Calculated properties

r²SCAN+U predicts that AuNiCuO$_4$ in Imma (remark: may be too low, without LO-TO splitting) has a max. phonon frequency of 572 1/cm.
r2SCAN gives In$_3$Hf$_5$ in P4/mmm a single-crystal elastic constant C11 of 193 GPa, a single-crystal elastic constant C12 of 28.8 GPa, a single-crystal elastic constant C13 of 75.6 GPa, a single-crystal elastic constant C33 of 166 GPa, a single-crystal elastic constant C44 of 74.4 GPa and a single-crystal elastic constant C66 of 15.2 GPa.
r²SCAN+U+rVV10 gives CoO$_2$ (cobalt dioxide) in P$\bar{3}$m1 a layer exfoliation energy of 22.3 meV/Å², an energy per atom required to isolate a layer from the bulk of 50 meV atom⁻¹, an exfoliation energy from a more stable stacking of 22.5 meV/Å² and a single-layer ionisation potential of 8.69 eV.
r²SCAN+rVV10 predicts that UCeLiSe$_4$ in Imma has a 5d orbital population per Ce atom (occupied states) of 1.7, a 4f orbital population per Ce atom (occupied states) of 1.2, a VBM-referenced center of mass of the occupied Ce 4f partial DOS of -0.23 eV, a 6d orbital population per U atom (occupied states) of 2.3, a 5f orbital population per U atom (occupied states) of 2.8 and a VBM-referenced center of mass of the occupied U 5f partial DOS of -1.23 eV.
r²SCAN shifted to the HSE06 gap predicts that Hf$_2$CdTeO$_8$ in Cmmm has a RI at 589 nm (along a) of 1.99, a refractive index for 589 nm light polarised parallel to the b-axis of 1.97 and a refractive index along the c axis at 589 nm of 2.06.
r2SCAN predicts that Ga$_3$Co$_4$Ti$_2$ in P$\bar{3}$m1 has a single-crystal elastic constant C11 of 284 GPa, a single-crystal elastic constant C12 of 104 GPa, a single-crystal elastic constant C13 of 73.4 GPa, a single-crystal elastic constant C33 of 339 GPa, a single-crystal elastic constant C44 of 45.8 GPa and a single-crystal elastic constant C14 of 33.7 GPa.
r²SCAN+U gives CaMnF4 in C2/c a Mn–F nearest-neighbor distance of 2.05 Å and a Ca–F nearest-neighbor distance of 2.31 Å.
r²SCAN+U shifted to the HSE06 gap gives Mn2P3O10 in P21/m a refractive index for 589 nm light polarised parallel to the b-axis of 1.25, a principal refractive index at 589 nm (axis inclined 19° to c) of 1.68 and a n (λ = 589 nm, E at 29° to a) of 2.00.
BEEF-vdW predicts that NbInPb in Cmcm (on the lattice of NbInSn) has a D(E) averaged from about 0.2 eV below to about 0.2 eV above E$_F$ of 0.439 states/eV per atom.
r2SCAN predicts that In$_4$Pd$_{17}$Se$_4$ in I4/m has a bulk modulus of 106 GPa.
LDA predicts that a neutral vacancy on the Sb sublattice ($\mathrm{V_{Sb}}$) (site 1 of 3) in Ga$_5$InAs$_3$Sb$_3$ in Pmm2 (pure-element reservoirs, 24-atom supercell) (remark: doubtful: it includes the strain energy of another functional's geometry) has a defect formation enthalpy ΔH$_f$ of 2.10 eV.
r²SCAN+rVV10 predicts that CaZn$_2$Br$_6$·6H$_2$O in C2/m has an energy above the convex hull of 12 meV atom⁻¹, an E$_{coh}$ of 3.41 eV atom⁻¹ and a D$_{calc}$ of 2.99 g/cm3.